Computed values

## Au6ZnAl [P-6m2]
r2SCAN results
states at the Fermi level: 0.29 per eV per atom

## Se substituting for As at the AlAs/GaAs(001) heterointerface, 1.56×10¹⁴ atoms/cm²
r2SCAN results
energy relative to the main interface site (in place of As, in the interior of GaAs): 0.07 eV
energy relative to the main interface site (in place of As, in the seventh atomic layer of GaAs): 0.08 eV
energy relative to the main interface site (in place of As, in the third atomic layer of GaAs): 0.10 eV
energy relative to the main interface site (in place of As, in the first atomic layer of GaAs): 0.02 eV
energy relative to the main interface site (in place of As, in the second atomic layer of AlAs): 0.00 eV
energy relative to the main interface site (in place of As, in the interior of AlAs): -0.04 eV

## Mn3Co4As [I4/mmm]
r2SCAN results
site moments (Co): 1.19 μB

## Hf2TlC [P63/mmc], under uniaxial strain of -1.5% in the [0001] direction
HSE06 results
calculated band gap: 0.00 eV

## HfTi2Se6 [C2/m], biaxially strained by -1.6% in the (001) plane
r2SCAN results
volume: 24.0 Å³ per atom

## NbS2Br2 [P-1], at 600 kelvin
r2SCAN+rVV10 results
median free path (heat carriers): 21 nm
median speed (heat carriers): 2.4 km/s
median lifetime (heat carriers): 7.6 ps

## Sr2Pt4Ga3Ge [P-4m2]
r2SCAN results
states at Fermi level with spin-orbit coupling: 0.49 per eV per atom

## YAm5N6 [C2/m]
r2SCAN results
magnetic moment: 2.50 μB per atom

## MgZr3Cu4 [I4/mmm]
r2SCAN results
plasma frequency: 3.23 eV
rms Fermi velocity: 2.99 ×10⁵ m/s
resistivity times mean free path: 15.4 ×10⁻¹⁶ Ω m²
lowest plasma frequency: 3.20 eV
highest plasma frequency: 3.25 eV
resistivity times mean free path along best axis: 15.4 ×10⁻¹⁶ Ω m²

## MnPt2Te6 [C2/m]
r2SCAN+rVV10 results
elastic constant (C44): 24.8 GPa
elastic constant (C55): 7.6 GPa
elastic constant (C66): 8.3 GPa
elastic constant (C15): -2.8 GPa
elastic constant (C25): 5.8 GPa
elastic constant (C35): 6.1 GPa

## Pd8Zn2Pb [C2/m]
r2SCAN results
volume: 15.4 Å³ per atom

## Ho2RuIr3 [P63/mmc]
r2SCAN results
remark: 4f moments left out
magnetic moment: 0.00 μB per atom